Computed values

crystal, space group, method, result
CaY₃In₄, R3̄m, r²SCAN, ε_2^inter(0.5 eV) 22; ε_2^inter(0.75 eV) 19; ε_2^inter(1 eV) 34; ε_2^inter(1.25 eV) 31; ε_2^inter(1.5 eV) 29; ε_2^inter(2 eV) 26
Y₃RhPt₂InSn₂, Amm2, r²SCAN, ε_2^inter(0.5 eV) 22; ε_2^inter(0.75 eV) 15; ε_2^inter(1 eV) 13; ε_2^inter(1.25 eV) 16; ε_2^inter(1.5 eV) 17; ε_2^inter(2 eV) 18
Rh₂InGa₂, P4/mbm, r²SCAN, ε_2^inter(3 eV) 11; ε_2^inter(5 eV) 13
NbWFe₄, F4̄3m, r²SCAN, ε_2^inter(0.5 eV) 84; ε_2^inter(0.75 eV) 66; ε_2^inter(1 eV) 54; ε_2^inter(1.25 eV) 40; ε_2^inter(1.5 eV) 31; ε_2^inter(2 eV) 32
SrAuSb, P6̄m2, r²SCAN+rVV10, ε_2^inter(3 eV) 9.3; ε_2^inter(5 eV) 6.3
ZrNiSi, P2₁/m, r²SCAN, ε_2^inter(3 eV) 16; ε_2^inter(5 eV) 9.9
MnPt₂Zn, I4/mmm, r²SCAN, ε_2^inter(3 eV) 18; ε_2^inter(5 eV) 8.0
Th₂Rh₅Ge₂, P4/mmm, r²SCAN, ε_2^inter(3 eV) 14; ε_2^inter(5 eV) 10
NbCo₄Cu, F4̄3m, r²SCAN, ε_2^inter(0.5 eV) 84; ε_2^inter(0.75 eV) 57; ε_2^inter(1 eV) 47; ε_2^inter(1.25 eV) 48; ε_2^inter(1.5 eV) 36; ε_2^inter(2 eV) 27
Sr₂Pt₃GaSn₄, P4̄m2, r²SCAN, ε_2^inter(3 eV) 7.6; ε_2^inter(5 eV) 6.6
Mn₃Co, I4/mmm, r²SCAN, ε_2^inter(0.5 eV) 29; ε_2^inter(0.75 eV) 29; ε_2^inter(1 eV) 30; ε_2^inter(1.25 eV) 29; ε_2^inter(1.5 eV) 26; ε_2^inter(2 eV) 24
ScPd₈In₂, C2/m, r²SCAN, ε_2^inter(3 eV) 14; ε_2^inter(5 eV) 6.0
Ca2Ag2Sn3, Cmcm, r²SCAN, ε_2^inter(3 eV) 16; ε_2^inter(5 eV) 5.5
Nb₃Rh₄Cu, Pmma, r²SCAN, ε_2^inter(3 eV) 24; ε_2^inter(5 eV) 12
Mo₅Rh₆Pd, Immm, r²SCAN, ε_2^inter(3 eV) 27; ε_2^inter(5 eV) 8.7
La₃Sn₂Ge₂, Immm, r²SCAN, ε_2^inter(0.5 eV) 41; ε_2^inter(0.75 eV) 32; ε_2^inter(1 eV) 34; ε_2^inter(1.25 eV) 25; ε_2^inter(1.5 eV) 19; ε_2^inter(2 eV) 13
ScMgZn3, Cmcm, r²SCAN, ε_2^inter(3 eV) 13; ε_2^inter(5 eV) 6.5
Mg₂Pt₅B, I4mm, r²SCAN, ε_2^inter(3 eV) 12; ε_2^inter(5 eV) 5.7
AuMo₆Se₆, C2/m, r²SCAN+rVV10, ε_2^inter(0.5 eV) 6.7; ε_2^inter(0.75 eV) 4.9; ε_2^inter(1 eV) 2.7; ε_2^inter(1.25 eV) 3.7; ε_2^inter(1.5 eV) 6.1; ε_2^inter(2 eV) 10
W₄SiB, P4/mcc, r²SCAN, ε_2^inter(3 eV) 15; ε_2^inter(5 eV) 14
LaSc₂Zn₉, R3̄m, r²SCAN, ε_2^inter(0.5 eV) 93; ε_2^inter(0.75 eV) 53; ε_2^inter(1 eV) 33; ε_2^inter(1.25 eV) 24; ε_2^inter(1.5 eV) 19; ε_2^inter(2 eV) 17
La2Pd6Sb3, P-62m, r²SCAN, ε_2^inter(3 eV) 10; ε_2^inter(5 eV) 6.3
Bi2AsS, R-3m, r²SCAN+rVV10, ε_2^inter(0.5 eV) 99; ε_2^inter(0.75 eV) 39; ε_2^inter(1 eV) 17; ε_2^inter(1.25 eV) 22; ε_2^inter(1.5 eV) 42; ε_2^inter(2 eV) 49
Ca₂YSnO, P4/mmm, r²SCAN, ε_2^inter(0.5 eV) 17; ε_2^inter(0.75 eV) 17; ε_2^inter(1 eV) 13; ε_2^inter(1.25 eV) 7.3; ε_2^inter(1.5 eV) 5.9; ε_2^inter(2 eV) 5.3